Computed values

When Cd3STe2 (P31m) is calculated with DFT-LDA, the volume of the conventional unit cell is 352.3 Å³ and the number of atoms in the cell is 12.